r²SCAN gives the (110) surface of NaGe3P3 in Pmc21 (ending in P over Na, from the bulk band edges) a conduction band minimum below the vacuum level of 3.4 eV.